First-principles data

Crystal; Theory; Remark; Result
indium(101)/ThNi2(10-10) junction; r²SCAN+rVV10; -; "W_sep 2.91 J/m^2; minimum interfacial distance 2.56 Å; contact potential difference Φ(In) − Φ(ThNi2) -0.802 eV"
Nb3Se4(10-10)/NbGa3(112) junction; r²SCAN+rVV10; -; "W_sep 1.60 J/m^2; minimum interfacial distance 2.58 Å; contact potential difference Φ(Nb3Se4) − Φ(NbGa3) -0.631 eV"
ruthenium aluminide (100)/nickel fluoride (100) junction; r²SCAN+rVV10; this method failed a lab check: work of separation; W_sep 1.61 J/m^2
P-3m1 CaZn2As2(0001) on F-43m GaAs(111)B; r²SCAN+rVV10; -; "W_sep 1.42 J/m^2; minimum interfacial distance 2.44 Å; potential step due to the interface dipole 0.32 eV"
silver(111) in contact with ditungsten boride (101); r²SCAN+rVV10; -; "W_sep 2.87 J/m^2; work of adhesion (limited to the metal's work of cohesion) 2.48 J/m^2; contact angle θ 0 °; interlayer distance at the interface 2.21 Å"
magnesium silicide (110)/copper indium diselenide (101) junction; r²SCAN+rVV10; -; "W_sep 1.15 J/m^2; minimum interfacial distance 2.56 Å; potential step due to the interface dipole -0.947 eV"
copper(111) in contact with magnesium titanate (0001); r²SCAN+rVV10; this method failed a lab check: a work of adhesion's change between two substrates; "W_sep 0.83 J/m^2; work of adhesion (limited to the metal's work of cohesion) 0.83 J/m^2; contact angle θ 124 °"
P-6m2 TaN(10-11) on Fm-3m LaN(100); r²SCAN+rVV10; this method failed a lab check: work of separation; W_sep 3.51 J/m^2
Fm-3m ScS(100) on Im-3m Na(100); r²SCAN+rVV10; -; "W_sep 0.462 J/m^2; minimum interfacial distance 2.80 Å; contact potential difference Φ(ScS) − Φ(Na) 0.0290 eV"
hexagonal cadmium sulfide (11-20)/copper indium sulfide (101) junction; r²SCAN+rVV10; -; "W_sep 0.61 J/m^2; minimum distance across the interface 2.52 Å; interface dipole barrier -0.16 eV"
platinum(111)/AlTi4N3(0001) junction; r²SCAN+rVV10; -; "W_sep 6.49 J/m^2; minimum interfacial distance 2.40 Å; contact potential difference Φ(Pt) − Φ(AlTi4N3) 0.871 eV"
I4/mcm Mo5Ge3(100) on I4/mcm Fe2B(001); r²SCAN+rVV10; -; "W_sep 2.68 J/m^2; minimum interfacial distance 2.14 Å; contact potential difference Φ(Mo5Ge3) − Φ(Fe2B) -1.35 eV"